Calculated properties

crystal	space group	case	functional	result
Li10Ti3Si2O15	Cc	-	r²SCAN	magnetic moment 0.0 μB per atom
K2Cd3Te4	C222	-	HSEsol	volume 34 Å³ per atom
HfGe	Fm-3m	-	r²SCAN	volume 20 Å³ per atom
niggliite (PtSn)	-	-2.4% biaxial strain in the (0001) plane	PBE	density of states within about 0.2 eV of the Fermi level 0.377 states/eV per atom; mean Fermi velocity 9.135 10⁵ m/s; energy relative to the unstrained cell 18.20 meV/atom; mean in-plane stress, positive in tension -5.879 GPa